r2SCAN+rVV10 predicts that Cs2TlBr5 (Pnma) has an electrons per atom (filled shells, Cs 5p) of 6.0, a band centre from the valence band top (filled shells, Cs 5p) of -6.73 eV, an electrons per atom (filled shells, Tl 6s) of 1.1, a band centre from the valence band top (filled shells, Tl 6s) of -5.89 eV, an electrons per atom (filled shells, Tl 6p) of 1.4 and an electrons per atom (filled shells, Br 4p) of 5.5. PET-OMat-S (machine-learned potential) gives monoclinic Fe1 Mn2 Ni8 Pt1 (Cm, monoclinic) a lowest optical phonon at the zone centre (negative if imaginary) of 103.4 cm⁻¹.